Simulation summary

Calculations on Rb3K3SrI8 (space group R-3m) with r2SCAN+rVV10 yield a vibrational free energy F_vib at T = 50 K of 11 meV atom⁻¹, a vibrational free energy F_vib at T = 100 K of -1 meV atom⁻¹, a vibrational free energy F_vib at T = 200 K of -39 meV atom⁻¹, a vibrational free energy F_vib at T = 298 K of -90 meV atom⁻¹, a vibrational free energy F_vib at T = 600 K of -290 meV atom⁻¹ and a vibrational free energy F_vib at T = 1000 K of -616 meV atom⁻¹.

Calculations on Ba3Ga2N4 (space group Pnna) with DFT-r2SCAN yield a vibrational free energy F_vib at T = 50 K of 47 meV atom⁻¹, a vibrational free energy F_vib at T = 100 K of 44 meV atom⁻¹, a vibrational free energy F_vib at T = 200 K of 27 meV atom⁻¹, a vibrational free energy F_vib at T = 298 K of 2 meV atom⁻¹, a vibrational free energy F_vib at T = 600 K of -115 meV atom⁻¹ and a vibrational free energy F_vib at T = 1000 K of -327 meV atom⁻¹.